β-krypton difluoride, P = 2 GPa
functional: r2SCAN meta-GGA
calculated band gap: 3.08 eV

β-FeB (space group Pnma), at 600 K
functional: r2SCAN meta-GGA
frequency below which heat is carried (50%): 142 cm-1
frequency below which heat is carried (90%): 212 cm-1